First-principles data

Task: estimate the r2SCAN meta-GGA result for AgCo<sub>2</sub>Ti<sub>3</sub> (P4/mmm).
Answer: magnetization M 0.49 μ_B/atom

Q: What does DFT (PBEsol) give for Cu<sub>2</sub>LuO<sub>4</sub> (I4<sub>1</sub>/a) (under uniaxial strain of +1% in the [001] direction)?
A: The magnetization M is 0.12 μ_B/atom.

Q: What does r2SCAN meta-GGA give for CoSc<sub>3</sub> (Immm)?
A: The magnetization M is 0.03 μ_B/atom.

Q: What does r2SCAN meta-GGA give for Ag<sub>3</sub>F<sub>12</sub>Li<sub>4</sub>Sr (Im-3)?
A: The magnetization M is 0.15 μ_B/atom.

Task: estimate the r2SCAN meta-GGA result for Ba4Tc6O19 (I23) (remark: the magnetic order is undecided).
Answer: magnetization M 0.00 μ_B/atom

Q: What does HSE06 hybrid DFT give for Ba16OSe15 (Im-3m)?
A: The magnetization M is 0.00 μ_B/atom.

Q: What does DFT (PBEsol) give for B<sub>2</sub>CrTi<sub>2</sub> (P4/mbm)?
A: The magnetization M is 0.00 μ_B/atom.

Task: estimate the r2SCAN meta-GGA result for Sc3As2S (P63/mmc).
Answer: magnetization M 0.00 μ_B/atom

Q: What does r2SCAN+U+rVV10 give for InVSbF6 (P3)?
A: The magnetization M is 0.33 μ_B/atom.

Q: What does r2SCAN meta-GGA give for Mn<sub>2</sub>MoNb<sub>3</sub> (P4/mmm)?
A: The magnetization M is 0.00 μ_B/atom.

Q: What does r2SCAN meta-GGA give for Ag<sub>2</sub>Ca<sub>2</sub>F<sub>7</sub> (C2/m)?
A: The magnetization M is 0.09 μ_B/atom.

Q: What does LDA+U give for the (10-10) surface of CdCo2F6 (P-31m) (9.0 Å film)?
A: The magnetization M is 0.67 μ_B/atom.

Q: What does r2SCAN meta-GGA give for CuGd<sub>3</sub>In<sub>2</sub>Mg<sub>3</sub> (P-62m)?
A: The magnetization M is 0.00 μ_B/atom.

Task: estimate the r2SCAN+rVV10 result for HgIn<sub>4</sub>MgSe<sub>8</sub> (Pm).
Answer: magnetization M 0.00 μ_B/atom

Task: estimate the r2SCAN meta-GGA result for SmBS3 (Pna21) (remark: 4f moments left out).
Answer: magnetization M 0.00 μ_B/atom

Task: estimate the vdW-DF-cx result for Y2SnSbTe3 (R3m).
Answer: magnetization M 0.00 μ_B/atom